Computed values

Task: estimate the r²SCAN result for a (001) slab of Cu9 Si4 Sr1 (space group I4/mcm, no. 140).
Answer: r2SCAN-calculated energy of nondissociative adsorption of CO2 -0.66 eV